Y2Ru3Cu in R-3m was studied in PET-MAD-S 1.6 (machine-learned potential), where its shear modulus (Hill average) equals 37.00 GPa, its Young's modulus (Hill average) equals 101.7 GPa, its elastic constant C11 equals 188.5 GPa, its elastic constant C12 equals 142.0 GPa, its elastic constant C13 equals 85.48 GPa and its elastic constant C33 equals 213.6 GPa.
Within PET-OMat-S (machine-learned potential), CoPd5 in R32 is found to have a shear modulus (Hill average) of 44.64 GPa, a Young's modulus (Hill average) of 122.2 GPa, an elastic constant C11 of 225.5 GPa, an elastic constant C12 of 139.0 GPa, an elastic constant C13 of 104.9 GPa and an elastic constant C33 of 254.2 GPa.
Within SevenNet-l3i5 (machine-learned potential), SrFe2O4 in Imma is found to have a shear modulus (Hill average) of 47.61 GPa, a Young's modulus (Hill average) of 127.1 GPa, a Poisson's ratio (Hill average) of 0.335, a longitudinal speed of sound in a polycrystal of 6.420 km/s, a transverse speed of sound in a polycrystal of 3.200 km/s and an elastic Debye temperature of 449.7 K.
Within DFT-PBEsol, LaInSe2 in Amm2 is found to have a shear modulus (Hill average) of 35.81 GPa, a Young's modulus (Hill average) of 90.44 GPa, a Poisson's ratio (Hill average) of 0.263, a longitudinal speed of sound in a polycrystal of 4.073 km/s, a transverse speed of sound in a polycrystal of 2.310 km/s and an elastic Debye temperature of 259.9 K.